Computed values

Tl₃MnSn₂Se₆ (thallium manganese tin selenide) (space group C2/m, No. 12) was studied in hybrid DFT (HSE06), where its calculated E_gap equals 0.00 eV.

Within HSE03, Ag₂CuRu intermetallic (space group P4mm, No. 99) is found to have a calculated E_gap of 0.00 eV.

Within HSEsol, AlAsTe₃ (space group R3m, No. 160) is found to have a calculated E_gap of 0.42 eV.

Within hybrid DFT (HSE06), a disordered solid solution of CdₓGe₁₋ₓSe (x = 0.932) (space group P6₃mc, No. 186) is found to have a calculated E_gap of 1.13 eV.

Sr₃Ga₂O₆ (strontium gallium oxide) (space group P2₁/c, No. 14) was studied in r2SCAN0, where its calculated E_gap equals 5.42 eV.

Sc₂CuRu intermetallic (space group P4/mmm, No. 123) was studied in DFT-LDA, where its calculated E_gap equals 0.00 eV.

Within vdW-DF-C09, La₆InPbGe (lanthanum indium lead germanide) (space group P-6, No. 174) is found to have a calculated E_gap of 0.00 eV.

Within HISS, NaCl (sodium chloride) (on the r2SCAN structure) is found to have a calculated E_gap of 7.29 eV. As measured, NaCl (Fm-3m) has a band gap of 8.8 eV (single crystal, approximate, from Wannier-Mott exciton series limit).

KTlF₂ (potassium thallium fluoride) (space group P2₁/m, No. 11) was studied in hybrid DFT (HSE06), where its calculated E_gap equals 4.01 eV.

Within HISS, Pt₂NiSi₃ (platinum nickel silicide) (space group R3m, No. 160) (-3% biaxial strain in the (11-20) plane, other dimensions held) is found to have a calculated E_gap of 0.00 eV.

Within hybrid DFT (HSE06), CoMnS₄ (cobalt manganese sulfide) (space group P2₁/c, No. 14) is found to have a calculated E_gap of 1.13 eV.

Within GW (G0W0 from r2SCAN), AgIrS₂ (silver iridium sulfide) (space group P2₁/m, No. 11) is found to have a calculated E_gap of 1.54 eV.

Within hybrid DFT (HSE06), Ba₃Zn₆Si₄TeO₂₀ (space group C2/m, No. 12) is found to have a calculated E_gap of 4.71 eV. Measurements on Ba3Zn6Si4TeO20 (monoclinic) find a band gap of 4.4 eV.

Fe3As2O8 (space group P-1) (+1% biaxial strain in the (001) plane) was studied in HISS, where its calculated E_gap equals 3.69 eV.

Hf₂TiC₃ (hafnium titanium carbide) (space group P-3m1, No. 164) was studied in DFT (r2SCAN), where its calculated E_gap equals 0.00 eV.

Within DFT (r2SCAN), YbNi₂As₂ (ytterbium nickel arsenide) (space group I4/mmm, No. 139) is found to have a calculated E_gap of 0.00 eV.